When scandium thiophosphate (P-1) is calculated with r²SCAN+rVV10, the unit cell volume is 263.5 Å³ and the number of atoms in the cell is 12. When rhodium silicide (P2₁/c) is calculated with HSE12s, the unit cell volume (8 atoms) is 102.7 Å³. When Co2HfSi (Fm-3m) is calculated with r²SCAN+rVV10, the unit cell volume is 205.8 Å³, the number of atoms in the cell is 16 and the volume per atom is 12.86 Å³. We ran PBE+U on Li₁₁Gd₂Pb₅ (P-3m1) and found that its unit cell volume is 396.9 Å³ and its number of formula units Z is 1. We ran GGA-PBEsol on ZrPt₂Si₂ (P4/nmm) and found that its unit cell volume (Z = 2) is 159.2 Å³. When Ca₃Al (P-6m2) is calculated with MACE-MPA-0 (machine-learned potential), the unit cell volume (Z = 1) is 142.4 Å³. We ran LDA on NbPt2Si3 (Pmc21) and found that its unit cell volume is 178.9 Å³, its number of formula units Z is 2 and its volume per atom is 14.91 Å³. We ran BEEF-vdW on CaRh₂Al₂ (P4/mbm) and found that its unit cell volume (Z = 2) is 166.1 Å³. When InMo₃Se₃ (P6₃/m) is calculated with r²SCAN+rVV10, the unit cell volume is 307.0 Å³ and the number of formula units Z is 2. When rutile VO2 (P42/mnm) is calculated with GGA-PBEsol, the unit cell volume is 57.66 Å³ and the number of atoms in the cell is 6. We ran rev-vdW-DF2 on TiMoS₃Se (P3m1) and found that its unit cell volume is 228.2 Å³ and its number of formula units Z is 2. When BeCu₂GeSe₄ (I-4) is calculated with HSE06, the unit cell volume is 326.3 Å³ and the number of atoms in the cell is 16. When Mg2PdO4 (Cmmm) is calculated with HSE06, the unit cell volume is 151.1 Å³ and the number of formula units Z is 2. We ran r²SCAN+rVV10 on Sr2Bi (I4/mmm) and found that its unit cell volume is 464.8 Å³ and its number of formula units Z is 4. We ran PET-OMAD-S (machine-learned potential) on TaMo₃C₂N₂ (P3m1) and found that its unit cell volume is 82.10 Å³ and its number of formula units Z is 1. We ran r²SCAN on potassium metasilicate (Cmce) and found that its unit cell volume is 752.2 Å³ and its number of atoms in the cell is 48. When gamma′-TiNi₃ is calculated with GGA-PBEsol, the unit cell volume is 45.14 Å³ and the number of formula units Z is 1. We ran r²SCAN on Mo2Rh9Zn (P4/mmm) and found that its unit cell volume (Z = 1) is 167.3 Å³. When InAlGe (P6₃/mmc) is calculated with SevenNet-l3i5 (machine-learned potential), the unit cell volume (Z = 2) is 142.9 Å³ and the volume per atom is 23.82 Å³. We ran LAK on delafossite CuFeO2 (R-3m) and found that its unit cell volume (hexagonal axes, Z = 3) is 141.6 Å³. We ran GGA-PBEsol on Pt₂SSeTe₂ (P3m1) and found that its unit cell volume is 125.9 Å³ and its number of formula units Z is 1. We ran r²SCAN+U on copper pyrovanadate (C2/m) and found that its unit cell volume is 288.0 Å³ and its number of formula units Z is 2. When Fr₂RbSbBr₆ (Fm-3m) is calculated with r²SCAN+rVV10, the unit cell volume is 1685 Å³ and the number of formula units Z is 4. We ran r²SCAN on VW₄Ge₂Si (I4/mcm) and found that its unit cell volume (Z = 4) is 460.2 Å³. When RuNiPtAl₃ (C2/m) is calculated with GGA-PBEsol, the unit cell volume (Z = 4) is 313.5 Å³. We ran PET-MAD-S 1.6 (machine-learned potential) on Be₂Zn₂Te₃S (Cm) and found that its unit cell volume is 373.4 Å³, its number of atoms in the cell is 16 and its volume per atom is 23.34 Å³. We ran PBE+D4 on selenium (Pm-3m) and found that its unit cell volume (1 atom) is 21.77 Å³. We ran MACE-MPA-0 (machine-learned potential) on MgIn₃ (Pm-3m) and found that its unit cell volume is 100.5 Å³ and its number of atoms in the cell is 4. We ran r²SCAN on TiTcSb (I4/mmm) and found that its unit cell volume (Z = 4) is 225.0 Å³. When C₂₂H₁₂N₆NiS₄ (P-1) is calculated with r²SCAN+rVV10, the unit cell volume (45 atoms) is 529.6 Å³. We ran MACE-MPA-0 (machine-learned potential) on LaZnAl (C2/m) and found that its unit cell volume is 281.9 Å³, its number of atoms in the cell is 12 and its volume per atom is 23.49 Å³. When Hf₂N₂O (I4/mmm) is calculated with GGA-PBEsol, the unit cell volume (Z = 2) is 170.1 Å³.